{"formula": "8-manganese tetraphosphide", "sg": "C2/c", "xc": "r²SCAN", "ΔEf [eV/atom]": -0.34}
{"formula": "Sn₄Pt₂Cr", "sg": "R3̄m", "xc": "r²SCAN", "ΔEf [eV/atom]": -0.36}